First-principles data

Crystal, Space group, Method, Volume [Å³/atom]
VOSe, C2/m, r2SCAN+rVV10, 15.7